DFT results

BeYB$_{4}$ in Cmmm by r²SCAN → volume of the conventional unit cell 226.8 Å³, number of formula units Z 4, volume per atom 9.450 Å³
Pb6SeS2Te3 in Cm by r²SCAN → volume of the unit cell 752.7 Å³, number of formula units Z 2
ArHgXe34 in P-6m2 by rev-vdW-DF2 → conventional cell volume 2134 Å³, number of formula units Z 1
Mg3CuZn5 in P63/mcm by r²SCAN → volume of the conventional unit cell (Z = 4) 561.6 Å³
Ga$_{2}$AuLi in Fm$\bar{3}$m by LDA → unit-cell volume 241.2 Å³, number of atoms in the cell 16
GaMg$_{2}$SbO$_{6}$ in R3 by HSE06 → cell volume (hexagonal axes, Z = 3) 309.9 Å³, volume per atom 10.33 Å³
CdSc$_{2}$Mg in Fm$\bar{3}$m by TPSS → volume of the unit cell 354.2 Å³, number of formula units Z 4, volume per atom 22.14 Å³
YTaGe in P4/nmm by SevenNet-0 (machine-learned potential) → conventional cell volume (6 atoms) 127.4 Å³
Hf2TeOH2Br2 in Pm by SevenNet-l3i5+D3(BJ) (machine-learned potential) → cell volume 150.9 Å³, number of atoms in the cell 8
Ti$_{2}$S in P$\bar{3}$m1 by r²SCAN → volume of the conventional unit cell (3 atoms) 48.51 Å³
Sc2RuN in I4mm by r²SCAN → volume of the unit cell 337.9 Å³, number of formula units Z 6, volume per atom 14.08 Å³
Co$_{2}$HfSc$_{2}$ in I4/mmm by GGA-PBE → unit-cell volume (Z = 2) 177.5 Å³
tungsten disilicide in Cmcm by PET-OMAD-S (machine-learned potential) → volume of the unit cell (Z = 4) 162.4 Å³
Au$_{4}$LaBa in I$\bar{4}$m2 by SevenNet-l3i5 (machine-learned potential) → unit-cell volume 334.2 Å³, number of formula units Z 2, volume per atom 27.85 Å³
NiHgO$_{2}$ in R$\bar{3}$m by GGA-PBEsol → unit cell volume (hexagonal axes, Z = 3) 147.2 Å³
NaLaOTe in P4/nmm by BEEF-vdW → conventional cell volume (Z = 2) 197.0 Å³